First-principles data

Na2ThUN4 (space group P2/m) was studied in r2SCAN shifted to the HSE06 gap, where its theoretical onset above band gap equals 0.37 eV, its onset of direct absorption at 10 per μm equals 3.17 eV, its direct absorption at 589 nm equals 0.00 per μm and its efficiency of an ideal solar cell 0.5 μm thick by direct absorption equals 8.3 %.

Within AM05, NiAs-type aluminium arsenide (space group P63/mmc) (+2% uniaxial deformation along [0001]) is found to have a lowest optical phonon at the zone centre (negative if imaginary) of 148.4 cm⁻¹.

tetragonal Ag2MgSnTe4 (space group I-4) (at T = 300 K) was studied in r2SCAN+rVV10, where its lattice thermal conductivity within one 100 nm grain (a) equals 0.69 W/(m K), its lattice thermal conductivity within one 100 nm grain (b) equals 0.69 W/(m K) and its lattice thermal conductivity within one 100 nm grain (c) equals 0.61 W/(m K).

Within r2SCAN, rhombohedral Li2CaPbCl6 (space group R3) is found to have an energy above hull of 27 meV/atom, a cohesive energy of 3.63 eV/atom, a density of 3.26 g/cm³ and a formation energy with spin-orbit coupling of -2.011 eV/atom.